Task: estimate the r2SCAN+U+rVV10 result for Ni(H$_{2}$PO$_{4}$)$_{2}$·2H$_{2}$O (P2$_{1}$/c).
Answer: shear modulus 30.0 GPa, Young's modulus of elasticity 76.4 GPa, lateral contraction ratio ν 0.27, crystallographic density D$_{x}$ 2.65 g cm⁻³, B 51.1 GPa and universal anisotropy index A^U 0.75

Task: estimate the r2SCAN+rVV10 result for a monoclinic HfSe$_{3}$ (10$\bar{1}$)/rhombohedral RbTmO$_{2}$ (10$\bar{1}$4) stack.
Answer: interface separation energy 0.519 J m⁻², shortest interfacial contact distance 1.94 Å and dipole-induced potential shift at the interface 2.05 eV

Task: estimate the BEEF-vdW result for AuKSe$_{2}$ (P4/mbm) ((100) plane strained biaxially by -2%).
Answer: lowest zone-centre optic mode frequency (negative when imaginary) 20.86 cm⁻¹

Task: estimate the HSE06 result for Hf$_{2}$MnN (Cmcm).
Answer: ΔH$_{f}$ -0.90 eV per atom

Task: estimate the r2SCAN result for the neutral W vacancy in Na$_{6}$P$_{4}$W (P6$_{3}$mc) (μ_W at the W-rich limit) (remark: ends as P on W's site beside a vacancy of P).
Answer: ΔM$_{tot}$ 0.0 μ_B

Task: estimate the r2SCAN result for PdAsS (P213).
Answer: crystallographic density D$_{x}$ 6.59 g cm⁻³, formation energy ΔE$_{cp}$ relative to the most competing phases -50 meV/atom, cohesive energy E$_{c}$ 3.72 eV per atom and density of states at the Fermi level 0.48 per eV per atom

Q: What does r2SCAN give for KLiZnH4 (P63)?
A: The calculated energy band gap is 4.84 eV.

Task: estimate the r2SCAN+D3(BJ) result for AsSb$_{5}$ (Cm).
Answer: shortest center-to-vertex distance in the As coordination polyhedron 2.668 Å and distance from As to its farthest first-shell neighbor 2.712 Å

Task: estimate the HSE06 result for H$_{4}$MoNNiSe$_{4}$ (P1).
Answer: calculated energy band gap 1.35 eV

Task: estimate the r2SCAN result for PdPtS$_{2}$ (Pmmm) (at 600 kelvin).
Answer: upper cut-off frequency enclosing 50% of the integrated spectral thermal conductivity κ(ω) 67 cm⁻¹ and upper cut-off frequency enclosing 90% of the integrated spectral thermal conductivity κ(ω) 133 cm⁻¹

Q: What does MACE-MPA-0 (machine-learned potential) give for CuHg$_{2}$Te$_{4}$Tl (Cm)?
A: The lowest zone-centre optic mode frequency (negative when imaginary) is 23.75 cm⁻¹.

Q: What does r2SCAN give for Au$_{2}$Ce$_{2}$GeSi (P3m1) ((1,1) superlattice) (remark: doubtful: it includes the strain energy of another functional's geometry)?
A: The ΔH$_{f}$ is -0.79 eV per atom.

Q: What does r2SCAN give for Ta6Mo (I4/mmm)?
A: The volume-specific absorption cross-section σ$_{abs}$/V of a small sphere in H₂O (400–700 nm) is 15 μm²/μm³ and the volume-specific absorption cross-section σ$_{abs}$/V of a small sphere in H₂O (700–1350 nm) is 5.5 μm²/μm³.

Q: What does BEEF-vdW give for A15 PdV$_{3}$ (shear strain of +3.38% between the [001] and [110] directions)?
A: The DOS within ~0.2 eV of E$_{F}$ is 1.629 states/eV per atom.

Q: What does r2SCAN give for AsCoP (Pmn2$_{1}$)?
A: The ΔH$_{f}$ is -0.36 eV per atom.

Q: What does r2SCAN give for MgIn (C2/m)?
A: The CIELAB lightness L* is 94, the color coordinate a* is -1, the colour coordinate b* is -1 and the CIE 1976 a,b chroma is 1.